First-principles data

ILi4N (R-3m, #166) by LAK -> unit cell volume (hexagonal axes, Z = 3) 288.5 Å³